DFT results

Formula  Space group  Theory  Result
Cu2NiMo  P4mm  HSE06 hybrid DFT  volume of the conventional unit cell (Z = 1) 49.45 Å³
SnSiGe2  Pmn21  DFT (PBEsol)  volume of the conventional unit cell 197.1 Å³; number of atoms in the cell 8
AlTi2C MAX phase  P6_3/mmc  DFT (PBEsol)  volume of the conventional unit cell (Z = 2) 108.9 Å³
V2TiC3  Immm  GFN1-xTB (tight binding)  volume of the conventional unit cell (Z = 2) 106.5 Å³
half-Heusler PdScSb  F-43m  r2SCAN meta-GGA  volume of the conventional unit cell 255.1 Å³; number of atoms in the cell 12
Pt3SnS8  C2/m  rVV10  volume of the conventional unit cell (Z = 2) 486.2 Å³
SrThB2O6  Pmc2_1  HSE06 hybrid DFT  volume of the conventional unit cell (Z = 2) 245.6 Å³; volume per atom 12.28 Å³
CrSn2  P6422  DFT (PBEsol)  volume of the conventional unit cell (Z = 3) 177.5 Å³; volume per atom 19.72 Å³
AuPdBa2P2  P-6m2  MACE-MPA-0 (machine-learned potential)  volume of the conventional unit cell 151.6 Å³; number of formula units Z 1; volume per atom 25.27 Å³
rhombohedral Ni3Se2  -  r2SCAN meta-GGA  volume of the conventional unit cell (hexagonal axes) 222.9 Å³; number of formula units Z 3
Na2ZnGe2S6  Cc  optB86b-vdW  volume of the conventional unit cell (44 atoms) 1012 Å³; volume per atom 23.00 Å³
CdHgBr2I2  Pmm2  PBE+D3(BJ)+SOC  volume of the conventional unit cell 215.2 Å³; number of formula units Z 1
Zr2SrBaO6  Pm  DFT (PBE)  volume of the conventional unit cell (10 atoms) 148.4 Å³
PaCoO4  I4_1/amd  r2SCAN meta-GGA  volume of the conventional unit cell 319.0 Å³; number of formula units Z 4
BiInCu3Ag  P-6m2  r2SCAN meta-GGA  volume of the conventional unit cell 108.6 Å³; number of formula units Z 1
MgZnGe2O6  R3  PET-OMAD-S (machine-learned potential)  volume of the conventional unit cell (hexagonal axes) 295.8 Å³; number of atoms in the cell 30